Calculated properties

BiGa₄Zn [C2/m] / r2SCAN / Re ε_r at 633 nm wavelength: -6.7 / imaginary part of the dielectric function at 633 nm: 46
CuPdHf₂ [P4/mmm] / r2SCAN / Re ε_r at 633 nm wavelength: -7.3 / imaginary part of the dielectric function at 633 nm: 12
YAu4Ga [P2/m] / r2SCAN / Re ε_r at 633 nm wavelength: -15 / imaginary part of the dielectric function at 633 nm: 18
Rh₂Mg₄La [P4₂/mnm] / r2SCAN / Re ε_r at 633 nm wavelength: -9.5 / imaginary part of the dielectric function at 633 nm: 18
Zn₆TiHf [P6̄m2] / r2SCAN / Re ε_r at 633 nm wavelength: -0.82 / imaginary part of the dielectric function at 633 nm: 18
Pd8AgAs2 [C2/m] / r2SCAN / Re ε_r at 633 nm wavelength: -4.1 / imaginary part of the dielectric function at 633 nm: 18
Hf4BSe5 [C2/m] / r2SCAN / Re ε_r at 633 nm wavelength: 6.6 / imaginary part of the dielectric function at 633 nm: 11
Mo₅Ti₄ [C2/m] / r2SCAN / Re ε_r at 633 nm wavelength: -1.2 / imaginary part of the dielectric function at 633 nm: 28